K₃HS (R3̄c, No. 167) / DFT-r2SCAN / unit cell volume (hexagonal axes) 800.4 Å³ / number of atoms in the cell 30
BaMgPtGe₂ (I4̄m2, No. 119) / DFT-r2SCAN / unit cell volume 221.6 Å³ / number of atoms in the cell 10
ordered GeTe₀.₅Se₀.₅ (Pm, No. 6) / DFT (LDA) / unit cell volume 95.94 Å³ / number of atoms in the cell 4
Y₃Pt₂ZnIn₃ (P6̄2m, No. 189) / DFT-r2SCAN / unit cell volume 195.3 Å³ / number of atoms in the cell 9 / volume per atom 21.70 Å³
Al₂Ge₂O₇ (C2/c, No. 15) / DFT-PBEsol / unit cell volume (Z = 4) 508.2 Å³
CdMnCr₄Se₈ (F4̄3m, No. 216) / DFT-r2SCAN / unit cell volume (Z = 4) 1238 Å³
Cu₆ZnBi (Pmm2, No. 25) / DFT-r2SCAN / unit cell volume (8 atoms) 111.3 Å³
PON (P1, No. 1) / DFT-r2SCAN / unit cell volume (9 atoms) 102.6 Å³
B2PSb (I-42d) / DFT-PBEsol / unit cell volume (Z = 4) 229.5 Å³
Ti4MoSn3 (P-31m) / DFT-r2SCAN / unit cell volume 299.2 Å³ / number of atoms in the cell 16
Ti₂CuPd₅ (I4/mmm, No. 139) / DFT-PBEsol / unit cell volume 227.1 Å³ / number of formula units Z 2
Y₂TiNbSi₂ (P4̄m2, No. 115) / optB88-vdW / unit cell volume 123.6 Å³ / number of formula units Z 1